DFT results

compound, symmetry, method, remark, result
cubic Laves phase YbNi2, -, r²SCAN, -, cell volume V (Z = 8) 350.6 Å³; volume per atom 14.61 Å³
CaRu2P2, I4/mmm, PBEsol, -, cell volume V 156.6 Å³; number of formula units Z 2; volume per atom 15.66 Å³
CdSSe2, C2/m, PBEsol, -, cell volume V (Z = 2) 178.9 Å³
InAlPSb, R3m, PBEsol, -, "cell volume V (hexagonal axes, 24 atoms) 651.6 Å³"
MgCuGe, P4/nmm, r2SCAN+rVV10, -, cell volume V 96.84 Å³; number of formula units Z 2
Pb2HfTiO6, P4/mmm, MACE-MPA-0 (machine-learned potential), -, cell volume V (10 atoms) 134.7 Å³
Ca3AsCl3, Pm-3m, PBEsol, -, cell volume V 184.3 Å³; number of formula units Z 1; volume per atom 26.33 Å³
Hg5S2Se2Te, I-4m2, PBEsol, -, cell volume V 571.3 Å³; number of formula units Z 2
Zn5Te4S, I-4, r2SCAN+rVV10, -, cell volume V 523.8 Å³; number of formula units Z 2
Sb2S2Te, C2/m, LDA, -, cell volume V 253.2 Å³; number of formula units Z 2
trititanium aluminide, I4/mmm, PBE, -, cell volume V (Z = 2) 133.8 Å³; volume per atom 16.72 Å³
Pt2CuAl4, C2/m, r²SCAN, -, cell volume V 201.9 Å³; number of atoms in the cell 14; volume per atom 14.42 Å³
MnRhNiGa, Pmmm, r²SCAN, -, cell volume V 52.10 Å³; number of formula units Z 1
Ca3Al3Si2TaO14, P321, HSE06, -, cell volume V 275.2 Å³; number of atoms in the cell 23
Hf2ZrS6, Cm, PBEsol, -, cell volume V (Z = 2) 392.9 Å³; volume per atom 21.83 Å³
Sc8YInN10, P-1, MACE-MPA-0 (machine-learned potential), -, cell volume V 239.0 Å³; number of atoms in the cell 20; volume per atom 11.95 Å³
NbSnTe4, P3m1, rVV10, -, cell volume V (Z = 1) 187.3 Å³
Ta3Al3Bi4, Cm, r2SCAN+rVV10, -, cell volume V 3850 Å³; number of atoms in the cell 160
Rb6TiCrO7, Pc, PBE+U, -, cell volume V (Z = 2) 655.2 Å³; volume per atom 21.84 Å³
CoCuGe2, Pmn2_1, PET-OMat-S (machine-learned potential), -, cell volume V 113.0 Å³; number of formula units Z 2
CoAl2, P-3m1, EAM (force field), doubtful: it relaxed to a cell whose proportions differ from the given one's by over 8%, cell volume V 43.85 Å³; number of atoms in the cell 3; volume per atom 14.62 Å³
K2HgSiSe4, I-42m, HSE06, -, cell volume V 450.0 Å³; number of formula units Z 2
Mg2Zn3O5, R3m, PBEsol, -, cell volume V (hexagonal axes) 355.1 Å³; number of formula units Z 3
CdCl2-type nickel dichloride, -, CHGNet 0.3.0+D3(BJ) (machine-learned potential), -, "cell volume V (hexagonal axes, Z = 3) 163.8 Å³; volume per atom 18.20 Å³"